Computed values

C28H10F8Te4 (P21/c) | r2SCAN+D3(BJ) | mean electron effective mass 3.03 electron masses
TiSi11N16 (Pm), (30-2) surface | DFT (r2SCAN) (remark: may be polar) | surface energy 2.33 J/m²
FeGeF₆ (P1̄) | r2SCAN+U shifted to the HSE06 gap | refractive index at long wavelengths 1.48 | electronic permittivity 2.20 | refractive index at 589 nm 1.49 | birefringence at long wavelengths 0.006 | birefringence at 589 nm 0.006 | Abbe number 71
Ni₄SbAs (Imma) | DFT (r2SCAN) | width of hyperbolic range 0.00 eV | mean interband ε2 from 800 to 2500 nm 37
neptunyl(VI) fluoride (R3̄m), nanosheet, 2L | r2SCAN+rVV10 (remark: doubtful) | work function 7.57 eV
CaGe(BO₃)₂ (R3̄), O vacancy defect | r2SCAN with HSE06 band edges | zero phonon line (hole capture at charge 0) 3.45 eV | relaxation energy (hole capture at charge 0) 2.33 eV | mean phonon energy (hole capture at charge 0) 59 meV | lower bound on the Huang Rhys factor (hole capture at charge 0) 39.3 | classical barrier to nonradiative capture (hole capture at charge 0) 0.13 eV | emission peak if radiative (hole capture at charge 0) 1.12 eV
Mg3Ag (Pm-3m), (111) surface | DFT-PBEsol | surface energy 0.70 J/m²
bixbyite scandium(III) oxide, Mg–N defect pair (Mg_{Sc}–N_{O}) | hybrid DFT (HSE06) | transition level above valence band (+3/+2) 1.23 eV | transition level below conduction band (+3/+2) 4.46 eV | transition level above valence band (+2/+1) 2.17 eV | transition level below conduction band (+2/+1) 3.52 eV | transition level above valence band (+1/0) 2.21 eV | transition level below conduction band (+1/0) 3.49 eV
intermetallic ZrPt₉In₂ (P4/mmm) | DFT (r2SCAN) | resistivity times mean free path along worst axis 18.1 ×10⁻¹⁶ Ω m²
AgCu(BF₄)₂ (P3̄m1) | r2SCAN + spin-orbit coupling (remark: The undoped crystal's own electrons and holes change the coefficient by 10 μV/K or more up to 10¹⁹ per cm³ at 600 K and up to 10²⁰ at 900 K, and the second set's often at heavier doping and lower temperature too. Those values, of which some even have their sign reversed, hang on the gap, and on giving electrons and holes the same relaxation time. r2SCAN usually makes a gap too narrow. HSE06 gives these bands a gap of 3.28 eV; The holes are so heavy that they may hop rather than move in bands, which the calculation assumes) | undoped Seebeck coefficient with scattering by density of states (900 K) -550 μV/K
zirconium(IV) selenide (R3̄m) | r2SCAN + spin-orbit coupling | valence split off energy 0.47 eV | valence spin splitting 0.00 meV | valence spin splitting coefficient α 0.00 eV Å | conduction spin splitting 0.00 meV | conduction spin splitting coefficient α 0.00 eV Å
amorphous Te₇₂Si₂₈ | DFT (r2SCAN) (remark: a learned potential made the glass) | static dielectric constant 10.581
BaIn2Ga2 (I4/mmm), at 2 GPa | hybrid DFT (HSE06) | theoretical band gap 0.00 eV
Sc4PS3 (Pm-3m) | DFT (LDA) | volume 16.9 Å³ per atom
magnesium hafnium nitride MgHf₃N₄ (C2/m) | DFT (r2SCAN) | bulk modulus 246 GPa
PNF₂ (Cmc2₁) | r2SCAN+rVV10 | shear modulus 8.2 GPa | Young's modulus 21.4 GPa | Poisson ratio 0.30 | density 2.61 g/cm³ | hydrostatic bulk modulus 15.8 GPa | universal anisotropy index 6.2 [expt.: PNF2 (monoclinic, high-temperature form, P21/c): density 2.2 g/cm³ (pycnometry)]